Simulation summary

According to r²SCAN+rVV10, Bi$_2$Sb$_2$Te$_3$ [R-3m, #166] has a Q$_{LSP}$ (−ε′/ε″) at 633 nm of 0.39, a fraction of incident sunlight absorbed by an opaque specimen of 31 %, a T$_{lum}$ (film thickness 10 nm) of 10 %, a hyperbolic spectral bandwidth Δ(ħω) of 0.00 eV and an absorptive part ε$_2$ of the interband dielectric function averaged from 800 to 2500 nm of 50.

At the DFT-r2SCAN level, GaNSiY$_4$ [Cmcm, #63] shows a Q$_{LSP}$ (−ε′/ε″) at 633 nm of 0.01, a fraction of incident sunlight absorbed by an opaque specimen of 52 %, a T$_{lum}$ (film thickness 10 nm) of 37 %, a hyperbolic spectral bandwidth Δ(ħω) of 0.00 eV and an absorptive part ε$_2$ of the interband dielectric function averaged from 800 to 2500 nm of 25.

According to r²SCAN+rVV10, BiSb (bismuth antimonide) [R3m, #160] has a Q$_{LSP}$ (−ε′/ε″) at 633 nm of 0.28, a fraction of incident sunlight absorbed by an opaque specimen of 27 %, a T$_{lum}$ (film thickness 10 nm) of 8 %, a hyperbolic spectral bandwidth Δ(ħω) of 0.00 eV and an absorptive part ε$_2$ of the interband dielectric function averaged from 800 to 2500 nm of 76.

At the DFT-r2SCAN level, CaF$_5$Sr [P4/mmm, #123] shows a Q$_{LSP}$ (−ε′/ε″) at 633 nm of 0.16, a fraction of incident sunlight absorbed by an opaque specimen of 82 %, a T$_{lum}$ (film thickness 10 nm) of 96 %, a hyperbolic spectral bandwidth Δ(ħω) of 0.10 eV and an absorptive part ε$_2$ of the interband dielectric function averaged from 800 to 2500 nm of 5.3.